DFT results

monoclinic ZnPt$_{3}$Pd$_{6}$ in P2$_{1}$/m, monoclinic was studied in r2SCAN, where its average QTAIM atomic volume of Pd equals 14.6 Å^3, its average QTAIM atomic volume of Pt equals 16.5 Å^3 and its average QTAIM atomic volume of Zn equals 10.9 Å^3.